First-principles data

Crystal & Symmetry & Theory & Result \\
\hline
Sn2Sb2Te5 & P-3m1 & r2SCAN+rVV10 & unit cell volume 293.5 Å³; number of formula units Z 1; volume per atom 32.61 Å³ \\
Mg2SnZnO4 & I4mm & PET-OMat-S+D3(BJ) (machine-learned potential) & unit cell volume 185.8 Å³; number of formula units Z 2; volume per atom 11.62 Å³ \\
WZn3As4 & P-1 & r2SCAN+rVV10 & unit cell volume (Z = 8) 1166 Å³ \\
SnGeTe2 & Pm & r2SCAN+rVV10 & unit cell volume 120.5 Å³; number of atoms in the cell 4 \\